Simulation summary

At the DFT-LDA level, Pb incorporated on the Ag sublattice (Pb_Ag) in orthorhombic Ag1 Cu2 P1 S4 (space group Pmn21, No. 31) (1 in 4) (remark: doubtful: it includes the strain energy of another functional's geometry) shows a ΔE_sub of 1.03 eV.
According to HSE06 hybrid DFT, BaSeS2 (space group P-421m) has a calculated bandgap energy of 2.25 eV.
According to r2SCAN meta-GGA, UNi2Sn (space group Fm-3m) has an elastic stiffness constant C11 of 203 GPa, an elastic stiffness constant C12 of 98.8 GPa and an elastic stiffness constant C44 of 29.0 GPa.
According to r2SCAN+rVV10 shifted to the HSE06 gap, monoclinic Ca2 I6 Sr1 (space group C2/m, No. 12) has a RI (long-wavelength limit) of 1.91, an ion-clamped dielectric constant of 3.63, a refractive index at 589 nm of 1.96, a long-wavelength birefringence of 0.018, a birefringence value (Δn) at λ = 589 nm of 0.020 and a V-number of 25.